Computed values

[DFT (r2SCAN)] NaSbBrF3 [No. 148]: cell volume (hexagonal axes) = 758.9 Å³, number of formula units Z = 6, volume per atom = 21.08 Å³
[WC] GaAl2Sb3 [No. 156]: volume of the conventional unit cell = 173.6 Å³, number of atoms in the cell = 6, volume per atom = 28.94 Å³
[SevenNet-l3i5 (machine-learned potential)] ordered Ge0.3Si0.7 [No. 44]: conventional cell volume (20 atoms) = 427.3 Å³
[DFT-PBE] LaBiGa2O6 [No. 123]: volume of the conventional unit cell (Z = 1) = 119.4 Å³, volume per atom = 11.94 Å³
[DFT (r2SCAN)] Co2TaAl [No. 225]: unit cell volume (16 atoms) = 207.7 Å³, volume per atom = 12.98 Å³
[r2SCAN+rVV10] CsRhNpS3 [No. 11]: unit cell volume = 331.8 Å³, number of formula units Z = 2, volume per atom = 27.65 Å³
[GAM] V3Hf3GeSi2 [No. 189]: conventional cell volume = 144.1 Å³, number of formula units Z = 1, volume per atom = 16.01 Å³
[hybrid DFT (HSE06)] La3Si6N11 [No. 100]: cell volume (40 atoms) = 501.6 Å³, volume per atom = 12.54 Å³
[DFT (r2SCAN)] Hf5Sn2B8 [No. 187]: unit-cell volume = 376.5 Å³, number of formula units Z = 2, volume per atom = 12.55 Å³
[DFT (r2SCAN)] BaCa [No. 123]: unit cell volume = 109.0 Å³, number of formula units Z = 1
[DFT-PBE] beta-titanium: volume of the conventional unit cell (2 atoms) = 34.33 Å³
[r2SCAN+rVV10] K4NaAs2 [R-3m]: cell volume V (hexagonal axes, Z = 6) = 1354 Å³
[AM05] Lu2AlSi2 [No. 71]: conventional cell volume = 185.1 Å³, number of formula units Z = 2
[DFT-PBEsol] Ca3Mg5C16 [No. 69]: unit cell volume = 1369 Å³, number of formula units Z = 4
[DFT (r2SCAN)] Mg2GaB [P-3m1]: unit cell volume (Z = 2) = 126.1 Å³
[DFT (r2SCAN)] Ag2ZnGeS4 [I-42m]: unit cell volume = 342.6 Å³, number of formula units Z = 2
[PET-OMAD-S (machine-learned potential)] Nb3Ru [No. 225]: cell volume V = 260.2 Å³, number of atoms in the cell = 16
[GFN1-xTB (tight binding)] WTiMoS6 [No. 156] (remark: doubtful: it relaxed to a cell whose proportions differ from the given one's by over 8%): unit-cell volume (9 atoms) = 153.5 Å³
[DFT-PBEsol] Sc2InAlN4 [Cmmm]: unit-cell volume = 173.1 Å³, number of atoms in the cell = 16
[PBEsol+D3] cubic BaF2 [Fm-3m]: unit cell volume = 229.0 Å³, number of atoms in the cell = 12
[hybrid DFT (HSE06)] FrBiCl6 [No. 148]: cell volume V (hexagonal axes) = 846.0 Å³, number of atoms in the cell = 24
[hybrid DFT (HSE06)] Rh4AlGaSi4 [No. 12]: volume of the unit cell = 287.2 Å³, number of formula units Z = 2
[DFT (r2SCAN)] YLuCu2C2 [No. 69]: unit-cell volume (Z = 8) = 733.6 Å³
[DFT-PBE] K2SeBr6 (potassium hexabromoselenate) [No. 225]: cell volume V = 1221 Å³, number of formula units Z = 4
[DFT (r2SCAN)] HfV2N [No. 129]: unit cell volume (Z = 2) = 101.9 Å³, volume per atom = 12.74 Å³
[SG4] Pd3Sn4 [No. 12]: unit cell volume (14 atoms) = 281.3 Å³
[DFT (r2SCAN)] Al5Si [No. 65]: cell volume (12 atoms) = 186.0 Å³, volume per atom = 15.50 Å³
[DFT (r2SCAN)] Co4Si [No. 2]: unit cell volume (20 atoms) = 212.8 Å³, volume per atom = 10.64 Å³
[EAM (force field)] Au (gold): volume of the unit cell = 67.92 Å³, number of atoms in the cell = 4
[N12] Au2CdSiTe4 [No. 121]: unit-cell volume (Z = 2) = 487.2 Å³
[r2SCAN+rVV10] AgBi4S7 [No. 8]: unit cell volume = 587.0 Å³, number of formula units Z = 2
[MACE-MPA-0 (machine-learned potential)] Y2ScGaN4 [No. 25]: unit cell volume = 102.3 Å³, number of formula units Z = 1